HSE06 hybrid DFT gives Y2CoTiO6 (P21/c) a theoretical E$_g$ (direct) of 3.87 eV.
r2SCAN meta-GGA gives a neutral Sr monovacancy (site 1 of 2) in Sr$_4$MoVO$_8$ (Cmmm) (cell size N$_{atoms}$ = 28) an average DOS within approximately ±0.4 eV of the Fermi level of 0.220 states/eV per atom, a spin polarisation of the electronic states near the Fermi level of 74.20 %, a net μ$_{spin}$ per cell of 3.568 Bohr magnetons and a largest local magnetic moment (spin contribution) of 1.132 Bohr magnetons.
HSE06 hybrid DFT predicts that Hf on Al's site next to Sc on Al's site in wurtzite AlN (P63mc) has a binding energy of the complex (positive if bound) for $\mathrm{Hf_{Al}}^{+1}$ + $\mathrm{Sc_{Al}}^{0}$ ⇌ ($\mathrm{Hf_{Al}}$–$\mathrm{Sc_{Al}}$)$^{+1}$ of 0.01 eV, a binding energy of the complex (positive if bound) for $\mathrm{Hf_{Al}}^{0}$ + $\mathrm{Sc_{Al}}^{0}$ ⇌ ($\mathrm{Hf_{Al}}$–$\mathrm{Sc_{Al}}$)$^{0}$ of 0.52 eV and a binding energy of the complex (positive if bound) for $\mathrm{Hf_{Al}}^{-1}$ + $\mathrm{Sc_{Al}}^{0}$ ⇌ ($\mathrm{Hf_{Al}}$–$\mathrm{Sc_{Al}}$)$^{-1}$ of 0.78 eV.
rSCAN predicts that TiSiC$_2$ (R3m) (uniaxial [0001] strain of +1%, laterally clamped) has a theoretical bandgap energy of 1.5 eV.
r2SCAN meta-GGA gives CaMg$_4$Au$_2$ (P4$_2$/mnm) an absolute value of eQV_zz/h at the magnesium nucleus of 5.79 MHz and a highest pure quadrupole resonance frequency of magnesium of 1.65 MHz.
r²SCAN + SOC gives HAsTeO$_5$ (P2$_1$/c) a valence-band spin splitting Δ$_v$ of 0.00 meV, a linear-in-k valence-band spin-splitting parameter of 0.00 eV Å, a CB spin splitting of 0.00 meV and a coefficient α of the linear-in-k spin splitting in the conduction band of 0.00 eV Å.
r2SCAN meta-GGA gives Sc$_3$ZnC (P6$_3$/m) a formation energy from the elements of -0.5 eV per atom.
r2SCAN meta-GGA gives Mg$_3$Pt$_4$Ga$_4$ (Immm) a n(Pt 5d) per atom summed over filled states of 9.2, an occupied Pt 5d band center relative to the Fermi level of -3.66 eV, a n(Ga 4s) per atom summed over filled states of 1.2, an occupied Ga 4s band center relative to the Fermi level of -6.63 eV, a n(Ga 4p) per atom summed over filled states of 2.3 and an occupied Ga 4p band center relative to the Fermi level of -3.92 eV.
r2SCAN meta-GGA predicts that PtIn$_6$Ga$_2$O$_8$ (Fm-3m) (for T = 300 K) has a lattice thermal conductivity (k$_L$) of 12 W m-1 K-1, a lattice thermal conductivity κ$_l$ in the absence of isotopic disorder of 12 W m-1 K-1, a κ$_{lat}$ (grain size 100 nm) of 5.1 W m-1 K-1, a lattice component of thermal diffusivity of 4.9 mm²/s, an isochoric volumetric heat capacity of 2.34 MJ/(m³ K) and an anharmonic phonon linewidth as a percentage of phonon frequency (weighted by heat capacity) of 2.1.
r²SCAN+rVV10 predicts that Sr$_5$N$_3$ (C2/m) has a bulk modulus B of 37 GPa.
r²SCAN+rVV10 gives SrNi$_4$Bi$_{12}$ (Im-3) a mean Bader effective charge Q$_B$ of Sr of 1.35 e, a mean Bader effective charge Q$_B$ of Ni of -0.26 e and a mean Bader effective charge Q$_B$ of Bi of -0.03 e.
r²SCAN+D3(BJ)-ATM gives a neutral O monovacancy in YCu$_6$O$_8$ (Fm-3m) (relative to the pure elements, supercell of 60 atoms) (remark: doubtful: it includes the strain energy of another functional's geometry) a formation energy E$_f$ of 2.4 eV.